BiMg2MnO6 in R3; r2SCAN meta-GGA; average spin moment m_s per Mn site including the moments it induces: 1.99 Bohr magnetons
Sr₃Mn₂O₅Cl₂ in I4/mmm, #139; r2SCAN meta-GGA; average spin moment m_s per Mn site including the moments it induces: 3.99 Bohr magnetons
LiVMoF6 in P-31c; r²SCAN+U; average spin moment m_s per V site including the moments it induces: 3 Bohr magnetons; average spin moment m_s per Mo site including the moments it induces: 3 Bohr magnetons
NbV₄In in F-43m, #216; r2SCAN meta-GGA (remark: With all its spins parallel, the crystal lies 0.22 meV per spin above this order in r2SCAN, which is far less than in the model. So its spins don't follow the model, and none of these values can be relied on); average spin moment m_s per V site including the moments it induces: 0.36 Bohr magnetons
ScZrV2Sb2 in I4mm; r2SCAN meta-GGA (remark: The state that began with all its spins parallel has lost its moments, and lies 164 meV per spin above this order in r2SCAN, which is far less than parallel spins do in the model. So its spins don't follow the model, and none of these values can be relied on); average spin moment m_s per V site including the moments it induces: 1.73 Bohr magnetons
Ba4Bi3FeO12 in Im-3m; r2SCAN meta-GGA; average spin moment m_s per Fe site including the moments it induces: 4.02 Bohr magnetons
Ag3FeV2O8 in C2/c; r²SCAN+U; average spin moment m_s per Fe site including the moments it induces: 5 Bohr magnetons
VRhIrPt in Pmmm, #47; r2SCAN meta-GGA; average spin moment m_s per V site including the moments it induces: 0.57 Bohr magnetons
Rh₂NiGe in Fmmm, #69; r2SCAN meta-GGA; average spin moment m_s per Ni site including the moments it induces: 0.70 Bohr magnetons
Ba₂TiO₃F in P4/nmm, #129; r²SCAN+U; average spin moment m_s per Ti site including the moments it induces: 1 Bohr magnetons
Ba₂MnO₃ in C2/c, #15; r2SCAN meta-GGA; average spin moment m_s per Mn site including the moments it induces: 4.82 Bohr magnetons
CuSbBO5 in C2/c; r²SCAN+U; average spin moment m_s per Cu site including the moments it induces: 1 Bohr magnetons
GdTa₃O₉ in C2/m, #12; r2SCAN meta-GGA; average spin moment m_s per Gd site including the moments it induces: 7 Bohr magnetons
Pr₂Mn₂O₃Se₂ in I4/mmm, #139; r2SCAN meta-GGA; average spin moment m_s per Mn site including the moments it induces: 5 Bohr magnetons
Sr2NbMoO6 in C2/m; r2SCAN meta-GGA; average spin moment m_s per Mo site including the moments it induces: 2.79 Bohr magnetons
Gd₂FeSbO₇ in Imma, #74; r²SCAN+U; average spin moment m_s per Fe site including the moments it induces: 5 Bohr magnetons
CeMn2I8 in C2/m; r²SCAN+U+rVV10; average spin moment m_s per Mn site including the moments it induces: 5 Bohr magnetons
Na₃Mg₂WO₆ in C2/m, #12; r²SCAN+U; average spin moment m_s per W site including the moments it induces: 1 Bohr magnetons
CrVSe₃ in P2₁/m, #11; r2SCAN meta-GGA; average spin moment m_s per Cr site including the moments it induces: 3 Bohr magnetons; average spin moment m_s per V site including the moments it induces: 2 Bohr magnetons
LiBaFeF6 in P312; r²SCAN+U; average spin moment m_s per Fe site including the moments it induces: 5 Bohr magnetons
SrCoTaO₅ in C2/c, #15; r²SCAN+U; average spin moment m_s per Co site including the moments it induces: 4 Bohr magnetons
Ti2VIr in P4/mmm; r2SCAN meta-GGA; average spin moment m_s per V site including the moments it induces: 1.84 Bohr magnetons
TmNi₄Au in F-43m, #216; r2SCAN meta-GGA; average spin moment m_s per Ni site including the moments it induces: 0.33 Bohr magnetons
Bi₃CuO₆ in P2₁, #4; r2SCAN meta-GGA; average spin moment m_s per Cu site including the moments it induces: 0.42 Bohr magnetons